Calculated properties

When GeC7 (Amm2) is calculated with DFT-PBE, the unit-cell volume (16 atoms) is 116.6 Å³.

When Bi3O4Cl (P4/mmm) is calculated with DFT-PBEsol, the cell volume V is 137.1 Å³ and the number of formula units Z is 1.